First-principles data

tantalum carbide (TaC) (P6_3mc) was studied in DFT (PBEsol), where its unit cell volume equals 165.1 Å³ and its number of formula units Z equals 6.
Within SevenNet-l3i5 (machine-learned potential), ScYBiAlO6 (R3) is found to have a unit cell volume (hexagonal axes, 30 atoms) of 383.5 Å³.
GaInPAs (Pmm2) was studied in DFT (r2SCAN), where its unit cell volume equals 96.65 Å³, its number of formula units Z equals 1 and its volume per atom equals 24.16 Å³.
gallium niobate (GaNbO4) (C2/m) was studied in DFT (r2SCAN), where its unit cell volume equals 298.6 Å³ and its number of atoms in the cell equals 24.
Within DFT (PBEsol), ordered CdSe0.5Te0.5 (Cm) is found to have a unit cell volume of 590.3 Å³ and a number of atoms in the cell of 24.
Ca2Ir2Al (Immm) was studied in DFT (PBEsol), where its unit cell volume (10 atoms) equals 200.8 Å³.
Within DFT (r2SCAN), BaCaAu4Si4 (Cmmm) is found to have a unit cell volume of 402.1 Å³, a number of formula units Z of 2 and a volume per atom of 20.10 Å³.
Within DFT (r2SCAN), ZrPtGe (F-43m) is found to have a unit cell volume of 234.5 Å³, a number of atoms in the cell of 12 and a volume per atom of 19.54 Å³.
Within DFT (r2SCAN), Cs2PdH6 (Fm-3m) is found to have a unit cell volume of 729.1 Å³ and a number of formula units Z of 4.
Within DFT (r2SCAN), BaPd2GaSb (P4/nmm) is found to have a unit cell volume (Z = 2) of 229.2 Å³ and a volume per atom of 22.92 Å³.
germanium carbide (GeC) (I-4m2) was studied in DFT (r2SCAN), where its unit cell volume equals 247.1 Å³ and its number of atoms in the cell equals 20.
MgPdTe (F-43m) was studied in hybrid DFT (HSE06), where its unit cell volume equals 255.5 Å³, its number of formula units Z equals 4 and its volume per atom equals 21.29 Å³.
Within PET-MAD-S 1.6+D3(BJ) (machine-learned potential), InGaS3 (Cmc2_1) is found to have a unit cell volume of 442.8 Å³ and a number of atoms in the cell of 20.
Within MACE-MPA-0 (machine-learned potential), cuprite cuprous oxide is found to have a unit cell volume (6 atoms) of 79.06 Å³ and a volume per atom of 13.18 Å³.
C40 chromium disilicide was studied in DFT (r2SCAN), where its unit cell volume equals 104.3 Å³ and its number of atoms in the cell equals 9.
sodium dihydrogen phosphide (NaPH2) (P2_1/m) was studied in DFT (r2SCAN), where its unit cell volume equals 122.9 Å³ and its number of atoms in the cell equals 8.